formula & space group & case & theory & Sommerfeld coefficient [mJ/(mol K²)] & experiment \\
\hline
delta-VN & - & at 4 GPa & PBEsol+DMFT & 5.794 & VN (B1, Fm-3m) at ambient pressure: Sommerfeld coefficient 8.6 mJ/(mol K²) (low-temperature specific heat) \\
MnB4 & No. 58 & biaxially strained by +2% in the (100) plane & PBEsol+DMFT & 11.680 & - \\